Within DFT (r2SCAN), Ba$_2$Nb$_5$O$_9$ (space group P4/mmm) is found to have a mean linear thermal expansion at 300 K of 7.2 ppm/K, a mean linear thermal expansion from 300 to 1000 K of 8.2 ppm/K, a fully quasi harmonic thermal expansion at 300 K of 7.4 ppm/K, a mean Gruneisen parameter at 300 K of 1.60, a thermal pressure at 300 K of 4.0 MPa/K and a zero point swelling of 0.57 % of volume.